Calculations on a neutral V_Zn center (site 1 of 3) in Au₄Zn₃In (P4/mmm, #123) (32-site supercell) with PBEsol (remark: doubtful) yield a density of states within about 0.4 eV of the Fermi level of 0.278 states/eV per atom.
Calculations on RbLi₆(BO₃)₂F (Pnma, #62) with r2SCAN yield a mean on site force constant (Rb) of 32 N/m, a mean on site force constant (Li) of 89 N/m, a mean on site force constant (B) of 628 N/m, a mean on site force constant (O) of 311 N/m and a mean on site force constant (F) of 74 N/m.
With r2SCAN + SOC, we obtain for conduction electrons in Cd₃BeTe₄ (P4̄3m, #215) a highest power factor over relaxation time (with a coefficient of at least 100 microvolt per K, 600 K) of 3.8 ×10¹⁰ W/(m K² s).
With r2SCAN, we obtain for Pd₂AuBi (Fm3̄m, #225) an interband ε2 (0.5 eV) of 33, an interband ε2 (0.75 eV) of 25, an interband ε2 (1 eV) of 22, an interband ε2 (1.25 eV) of 19, an interband ε2 (1.5 eV) of 14 and an interband ε2 (2 eV) of 21.